First-principles data

When monoclinic TiRhSi (space group P21/m) is calculated with DFT (r2SCAN), the Ti-3d N(E_F) per eV per Ti atom is 0.93, the Rh-4d N(E_F) per eV per Rh atom is 0.49 and the Si-3p N(E_F) per eV per Si atom is 0.23.
When rhombohedral KDyTe2 (space group R-3m) is calculated with hybrid DFT (HSE06) (remark: 4f levels left out), the calculated minimum direct energy gap is 2.98 eV and the calculated SOC-corrected band gap is 1.61 eV.
When NaNbO3 (space group R3c) is calculated with r²SCAN+rVV10, the magnetic moment is 0.00 μB per atom.
We ran r²SCAN+rVV10 on rhombohedral MgGa2S4 (space group R-3m) (at a temperature of 600 K) and found that its κ-weighted median phonon group velocity for transport along the least conductive direction is 1.9 km/s and its median relaxation time τ of the heat carriers in the most thermally resistive direction is 68 ps.
We ran r²SCAN+rVV10 on Pnma YF3(010) on Pn-3m SiC2N4(100) and found that its work per unit area to separate the interface into two free surfaces is 0.78 J/m2, its shortest distance across the interface is 1.65 Å and its interface dipole is -1.72 eV.
When orthorhombic VMo2 (space group Cmcm) is calculated with DFT (r2SCAN), the intensity reflection coefficient at 450 nm is 58 %, the intensity reflection coefficient at 550 nm is 60 %, the intensity reflection coefficient at 633 nm is 60 % and the intensity reflection coefficient at 650 nm is 61 %.
We ran r²SCAN+rVV10 on Ba6PN2F3 (space group C2/m) and found that its conduction-band effective mass at 15° from the c axis is 0.58 m₀, its electron effective mass m* along a direction tilted 15° from the reciprocal axis a* is 0.64 m₀ and its m_e* along b is 0.68 m₀.
We ran DFT (r2SCAN) on tetragonal ZrRh4Zn2Sn (space group P4/mmm) and found that its interband contribution to ε_2 at 3 eV is 16 and its interband contribution to ε_2 at 5 eV is 9.9.